Crystal & Symmetry & Functional & Result \\
\hline
Zn₂InSb₂ & P-3m1 & GGA-PBEsol & unit cell volume 121.5 Å³; number of formula units Z 1 \\
Ti₆Co₄Si₃Ge₃ & Amm2 & SevenNet-0 (machine-learned potential) & unit cell volume 450.9 Å³; number of formula units Z 2 \\
InMo6Te6 & C2/m & r2SCAN+rVV10 & unit cell volume 692.4 Å³; number of atoms in the cell 26 \\
ordered Sc₀.₅In₀.₅N & C2/m & PET-MAD-S 1.6+D3(BJ) (machine-learned potential) & unit cell volume (24 atoms) 283.6 Å³ \\